Crystal & Symmetry & Method & Cell volume V [Å³] & Number of atoms in the cell \\
\hline
cubic CdO$_4$Sr$_3$ & #221 & r2SCAN & 129.0 & 8 \\